{"compound": "Ge4Se3Te", "space_group": "No. 160", "system": "gallium atom occupying a germanium lattice site, site 9b at 0.16 0.84 0.33, in the growth that favours it most", "method": "r2SCAN+rVV10 with HSE06 band edges", "remark": "further charges may be stable", "E_form at the VBM (q = +1) [eV]": 0.81, "E_form at the VBM (q = 0) [eV]": 0.85, "E_form at the VBM (q = -1) [eV]": 0.85}
{"compound": "Ba2BiMgSb", "space_group": "No. 36", "system": "vacancy on the bismuth sublattice, in the growth that favours it most", "method": "r2SCAN+rVV10 with HSE06 band edges", "E_form at the VBM (q = +3) [eV]": 0.72, "E_form at the VBM (q = +2) [eV]": 0.16, "E_form at the VBM (q = +1) [eV]": 0.43, "E_form at the VBM (q = 0) [eV]": 1.34, "E_form at the VBM (q = -1) [eV]": 2.83}
{"compound": "HgCdTe2", "space_group": "P3m1", "system": "Cd vacancy, in the growth that favours it most", "method": "r2SCAN+rVV10 with HSE06 band edges", "remark": "further charges may be stable", "E_form at the VBM (q = +4) [eV]": 2.13, "E_form at the VBM (q = +3) [eV]": 1.74, "E_form at the VBM (q = +2) [eV]": 1.28, "E_form at the VBM (q = 0) [eV]": 1.54, "E_form at the VBM (q = -1) [eV]": 1.64, "E_form at the VBM (q = -2) [eV]": 1.81}
{"compound": "AgCuGa2Se4", "space_group": "I-4", "system": "Ga on Cu's site, in the growth that favours it most", "method": "r2SCAN with HSE06 band edges", "remark": "further charges may be stable", "E_form at the VBM (q = +2) [eV]": -0.51, "E_form at the VBM (q = +1) [eV]": 0.55, "E_form at the VBM (q = 0) [eV]": 1.61}
{"compound": "Aurivillius-phase Bi2O9W2", "space_group": "No. 60", "system": "lead atom occupying a bismuth lattice site, in the growth that favours it most", "method": "r2SCAN with HSE06 band edges", "E_form at the VBM (q = 0) [eV]": 1.61, "E_form at the VBM (q = -1) [eV]": 2.62}
{"compound": "chalcopyrite AgGaS2", "system": "gallium on the sulfur site, in the growth that favours it most", "method": "r2SCAN with HSE06 band edges", "remark": "further charges may be stable", "E_form at the VBM (q = +3) [eV]": 1.11, "E_form at the VBM (q = +1) [eV]": 1.45, "E_form at the VBM (q = 0) [eV]": 2.67, "E_form at the VBM (q = -1) [eV]": 4.37, "E_form at the VBM (q = -2) [eV]": 7.24}
{"compound": "AsBaFMg", "space_group": "No. 129", "system": "vacancy on the arsenic sublattice, in the growth that favours it most", "method": "r2SCAN with HSE06 band edges", "remark": "further charges may be stable", "E_form at the VBM (q = +3) [eV]": -0.98, "E_form at the VBM (q = +2) [eV]": -1.02, "E_form at the VBM (q = +1) [eV]": -0.47, "E_form at the VBM (q = 0) [eV]": 1.47, "E_form at the VBM (q = -1) [eV]": 3.79}